{"formula": "monoclinic GaGeMgN3", "sg": "Cm", "xc": "r2SCAN", "volume of the conventional unit cell [Å³]": 279.1, "number of formula units Z": 4}
{"formula": "hexagonal cesium praseodymium oxide (CsPrO2)", "sg": "P63/mmc", "xc": "r2SCAN", "cell volume (Z = 2) [Å³]": 165.6, "volume per atom [Å³]": 20.70}
{"formula": "trigonal intermetallic AuNiPdSn", "sg": "P3m1", "xc": "LDA", "cell volume [Å³]": 68.62, "number of atoms in the cell": 4, "volume per atom [Å³]": 17.16}
{"formula": "trigonal zinc hafnium nitride (Zn17Hf18N36)", "sg": "P3m1", "xc": "r2SCAN", "volume of the conventional unit cell [Å³]": 866.2, "number of atoms in the cell": 71}
{"formula": "orthorhombic rubidium silver hydride (Rb3AgH4)", "sg": "Imm2", "xc": "PET-OMat-S (machine-learned potential)", "volume of the unit cell [Å³]": 371.4, "number of formula units Z": 2, "volume per atom [Å³]": 23.21}
{"formula": "hcp Fe", "sg": "P63/mmc", "xc": "r²SCAN+rVV10", "conventional cell volume [Å³]": 19.56, "number of atoms in the cell": 2}
{"formula": "rhombohedral intermetallic Hf2NbMo3", "sg": "R-3m", "xc": "HSE06", "cell volume V (hexagonal axes) [Å³]": 328.3, "number of formula units Z": 3, "volume per atom [Å³]": 18.24}
{"formula": "monoclinic Cu2HgSSiTe3", "sg": "Cm", "xc": "SevenNet-0 (machine-learned potential)", "cell volume V [Å³]": 423.3, "number of atoms in the cell": 16}
{"formula": "rhombohedral dysprosium indium selenide (DyInSe2)", "sg": "R-3m", "xc": "MS0", "conventional cell volume (hexagonal axes) [Å³]": 336.5, "number of atoms in the cell": 12, "volume per atom [Å³]": 28.04}
{"formula": "monoclinic C12H15BN2", "sg": "P21/m", "xc": "r²SCAN+rVV10", "cell volume (Z = 2) [Å³]": 531.0}
{"formula": "Ba3CaO4", "sg": "Cmmm", "xc": "PBEsol", "volume of the conventional unit cell [Å³]": 302.7, "number of formula units Z": 2, "volume per atom [Å³]": 18.92}
{"formula": "ThBi2", "sg": "Pnma", "xc": "r2SCAN", "conventional cell volume [Å³]": 388.2, "number of atoms in the cell": 12}
{"formula": "rhombohedral lithium iridium lead oxide (LiIrPb2O6)", "sg": "R3", "xc": "PBEsol", "cell volume V (hexagonal axes) [Å³]": 375.0, "number of atoms in the cell": 30}
{"formula": "rhombohedral yttrium rubidium oxide (YRbO2)", "sg": "R-3m", "xc": "r2SCAN", "unit-cell volume (hexagonal axes) [Å³]": 234.8, "number of formula units Z": 3}
{"formula": "orthorhombic intermetallic ScPd4", "sg": "Imma", "xc": "r2SCAN", "cell volume (20 atoms) [Å³]": 316.2}
{"formula": "rhombohedral magnesium bismuth oxide (MgBiO3)", "sg": "R-3", "xc": "PBEsol", "volume of the conventional unit cell (hexagonal axes) [Å³]": 406.1, "number of formula units Z": 6}
{"formula": "cubic vanadium platinum nitride (V3PtN)", "sg": "Pm-3m", "xc": "PET-MAD-S 1.6 (machine-learned potential)", "volume of the unit cell (5 atoms) [Å³]": 60.32}
{"formula": "tetragonal BrCl4Cs2ITi", "sg": "I4mm", "xc": "r2SCAN", "unit-cell volume (Z = 2) [Å³]": 608.2, "volume per atom [Å³]": 33.79}
{"formula": "orthorhombic Ge2MgTe3", "sg": "Immm", "xc": "r²SCAN+rVV10", "cell volume [Å³]": 315.5, "number of atoms in the cell": 12}
{"formula": "Rh3In4", "sg": "R-3m", "xc": "LDA", "unit-cell volume (hexagonal axes) [Å³]": 369.0, "number of atoms in the cell": 21}
{"formula": "YbRuSe3", "sg": "Pnma", "xc": "SevenNet-0 (machine-learned potential)", "remark": "doubtful: it relaxed to a cell whose proportions differ from the given one's by over 8%", "unit cell volume (20 atoms) [Å³]": 402.0, "volume per atom [Å³]": 20.10}
{"formula": "Al2AsP", "sg": "P-4m2", "xc": "PW91", "unit cell volume [Å³]": 89.94, "number of formula units Z": 1}
{"formula": "orthorhombic intermetallic NiAl2", "sg": "Immm", "xc": "PBE", "unit cell volume [Å³]": 81.08, "number of formula units Z": 2, "volume per atom [Å³]": 13.51}
{"formula": "monoclinic Ag2As2Ba5S", "sg": "C2/m", "xc": "r²SCAN+rVV10", "conventional cell volume (Z = 2) [Å³]": 741.0, "volume per atom [Å³]": 37.05}